With GGA-PBEsol, we obtain for IrCu2Al6 in No. 10 a volume of the unit cell of 146.7 Å³, a number of formula units Z of 1 and a volume per atom of 16.30 Å³.